First-principles data

When Sr2GaUO6 (P21/c) is calculated with r2SCAN+U shifted to the HSE06 gap, the direct absorption edge (α = 1 μm⁻¹) is 5.48 eV, the calculated absorption threshold measured from the band-gap energy is 1.46 eV, the direct absorption edge (α = 10 μm⁻¹) is 5.66 eV, the α_dir(589 nm) is 0.00 per μm and the maximum theoretical PV efficiency for a 0.5-micrometer-thick absorber (direct absorption only) is 0.0 %.

We ran r2SCAN+rVV10 with HSE06 band edges on orthorhombic NiGe(101) on a hexagonal CdSe(11-20) substrate (remark: this method failed a lab check: a barrier's change between two metals on one substrate) and found that its E_c − E_F at the interface is 0.15 eV and its E_F − E_v at the interface is 1.30 eV.

When Ca2Mn2C2N (No. 12) is calculated with r²SCAN, the Ca 3d projected DOS at the Fermi level (states/eV per Ca atom) is 0.12, the Mn 3d projected DOS at the Fermi level (states/eV per Mn atom) is 0.45, the C 2p projected DOS at the Fermi level (states/eV per C atom) is 0.14 and the N 2p projected DOS at the Fermi level (states/eV per N atom) is 0.047.

When hole transport in TiRuIrGa (No. 216) is calculated with HSE06 with spin–orbit coupling, the maximum power factor per unit relaxation time (PF/τ) at room temperature is 4.9 ×10¹⁰ W/(m K² s), the maximum power factor per unit relaxation time (PF/τ) at 600 K is 16 ×10¹⁰ W/(m K² s) and the maximum power factor per unit relaxation time (PF/τ) at 900 K is 31 ×10¹⁰ W/(m K² s).

We ran HSE06 with spin–orbit coupling on n-type carriers in Sr3WN4 (No. 31) and found that its thermopower at 600 K for a doping level of 1e+18 cm⁻³ is -590 μV/K, its thermopower at 600 K for a doping level of 1e+19 cm⁻³ is -393 μV/K, its thermopower at 600 K for a doping level of 1e+20 cm⁻³ is -202 μV/K and its thermopower at 600 K for a doping level of 1e+21 cm⁻³ is -60 μV/K.

When Al2AmSe4 (No. 66) is calculated with r2SCAN+rVV10, the effective density of states in the valence band at room temperature is 6.4e+20 per cm³, the ΔE to next VB (same spin) is 0.00 eV and the E_VBM − E_VBM(opposite spin) is 2.21 eV.

We ran r²SCAN on the Ni_i defect in melt-quenched amorphous SiO (atomic ratio Si:O = 33.3:66.7) (averaged over sites, Fermi level at top of valence band, nickel in equilibrium with its fcc metal) (remark: the same calculation in HSE06 failed its lab check; a learned potential made the glass) and found that its defect formation enthalpy in charge state +2 is -1.53 eV, its defect formation enthalpy in charge state +1 is -0.45 eV and its defect formation enthalpy in charge state 0 is 3.20 eV.

We ran HSE on CaFeRuAs2 (No. 119) and found that its calculated band gap E_g is 0.00 eV.

When In3VO7 (No. 160) is calculated with GGA-PBEsol, the calculated minimum vertical band gap is 2.642 eV.

When ScAgZnIn (No. 216) is calculated with r²SCAN (remark: metallic, and in good metals electrons carry most of the heat), the Pugh's ratio B/G is 2.78, the longitudinal sound velocity is 4.21 km s⁻¹, the shear-wave speed c_s is 2.08 km s⁻¹, the average sound speed v_avg is 2.33 km s⁻¹, the θ_D is 262 K and the minimum phonon thermal conductivity is 0.66 W/(m K).

We ran r2SCAN+rVV10 on a BaZn2Sb2(0 0 1) slab (No. 62) (terminated by Sb over Zn) and found that its vertical relaxation of surface antimony (negative towards the centre of the slab) is 0.12 Å.

We ran r²SCAN on Ti2FeIr9 (No. 123) and found that its rigidity modulus is 177 GPa, its modulus of elasticity is 446 GPa, its Poisson's ratio is 0.26, its crystallographic density D_x is 18.4 g/cm³, its B is 316 GPa and its A_U is 0.70.

When CeCu2Cl6 (R3) is calculated with HSE, the calculated band gap E_g is 1.72 eV.

When Cs2CrCl4F2 (No. 12) is calculated with r2SCAN+U+rVV10, the onset of opposite-spin states below the top of the valence band is 0.02 eV and the opposite-spin conduction band edge above the CBM is 1.71 eV.

We ran HSE on AgPSe (No. 62) and found that its calculated band gap E_g is 0.00 eV.

We ran r²SCAN on PuIn (No. 123) and found that its formation energy from the elements is -0.43 eV per atom.